Calculated properties

formula  theory  remark  inverse interface capacitance with both electronic and lattice screening [m²/F]  excess equivalent oxide thickness Δt_eq with ions relaxed in the field [Å]
P63/mmc BN(0001) on graphene  r²SCAN+rVV10  an idealized interface; this method failed its lab check  5.7  2.0